Within DFT (r2SCAN), Y₂Pt₄PbGa [P3̄m1] is found to have a cell volume per atom of 20.0 Å3/atom.
Within r²SCAN + spin-orbit coupling, ordered GeSe₀.₂₅S₀.₇₅ [Pm] (remark: The undoped crystal's own electrons and holes change the coefficient by 10 μV/K or more up to 10¹⁹ per cm³ at 900 K, and the second set's often at heavier doping and lower temperature too. Those values hang on the gap, and on giving electrons and holes the same relaxation time. r2SCAN usually makes a gap too narrow. HSE06 gives these bands a gap of 1.05 eV) is found to have an undoped Seebeck coefficient along the best-conducting direction at 600 K of -143 μV/K, an undoped Seebeck coefficient along the best-conducting direction at 900 K of -45 μV/K, an intrinsic S at T = 600 K along the principal axis with the second-largest σ of 109 μV/K, an intrinsic S at T = 900 K along the principal axis with the second-largest σ of 29 μV/K and an intrinsic thermopower along the third most conductive direction at 900 K of -149 μV/K.
VCo₃Ga₂ [P4/mmm] was studied in HSEsol, where its min. optical phonon freq. at Γ (imag. as negative) equals 110.0 cm^-1.
Within r²SCAN+rVV10, Ir₂Si(001) deposited on GeF₂(100) (remark: this method failed a lab check: work of separation) is found to have a work of separation of 1.34 J m-2.
Within DFT (r2SCAN), a randomly mixed alloy of TaVC [P3̄m1] is found to have an E_form of -0.58 eV atom⁻¹.
BiNiTaO6 [P42nm] was studied in r²SCAN+U, where its modulus of rigidity (G) equals 79.5 GPa, its tensile modulus equals 207 GPa, its Poisson's ratio ν equals 0.30, its density equals 8.39 g cm⁻³, its bulk modulus (K) equals 173 GPa and its universal anisotropy index A^U equals 1.5.
Within MACE-MPA-0 (machine-learned potential), Na₂GaI₃ [C2/c] is found to have an arithmetic mean of the Voigt and Reuss shear moduli of 7.57 GPa, an isotropic Young's modulus in the Voigt–Reuss–Hill (VRH) scheme of 19.67 GPa, a highest phonon frequency at q = 0 for the cell used in the calculation of 137.8 cm^-1, a total-energy difference E − E(ordered Immm) of -0.284 meV/atom, an isotropic Poisson ratio (VRH) of 0.299 and a longitudinal sound speed in the polycrystalline material of 2.627 km s⁻¹.
Within DFT (r2SCAN), TiGaAl2 [I4/mmm] is found to have an electronic density of states near the Fermi level (within about 0.2 eV) of 0.370 states/eV per atom, a mean magnitude of the group velocity on the Fermi surface of 5.602 10⁵ m/s, a free-carrier plasma energy averaged over all directions of 4.609 eV, a free-carrier plasma energy in the ab plane of 4.787 eV, an intraband plasma frequency ω_p (E ∥ c) of 4.229 eV and a (ρλ)_avg over directions of 14.07 10⁻¹⁶ Ω m².
Rb₂AgHg [P2₁/m] was studied in DFT (r2SCAN), where its DOS at E_F with SOC equals 0.42 per eV per atom.
BaTi₂F₁₀ [C2/c] (300 K) was studied in DFT (r2SCAN), where its median heat-carrier MFP equals 5.2 nm, its median heat-carrier speed equals 2.1 km s⁻¹ and its median phonon lifetime (heat-carrying modes) equals 2.1 ps.
Sr₃BiP [Pm3̄m] was studied in r²SCAN+rVV10, where its Bi 6s orbital occupancy per atom equals 1.9, its centroid of the occupied Bi 6s PDOS (E_VBM = 0) equals -9.71 eV, its Bi 6p orbital occupancy per atom equals 4.8, its centroid of the occupied Bi 6p PDOS (E_VBM = 0) equals -1.13 eV, its P 3p orbital occupancy per atom equals 5.0 and its centroid of the occupied P 3p PDOS (E_VBM = 0) equals -1.87 eV.
Within DFT (r2SCAN), YFeGe [I4/mmm] is found to have a net magnetization of 0.69 μ_B/atom.